Formula & Space group & Functional & Unit-cell volume [Å³] & Number of formula units Z \\
\hline
CaNPt & P4$_{2}$/mmc, #131 & r²SCAN+rVV10 & 99.60 & 2 \\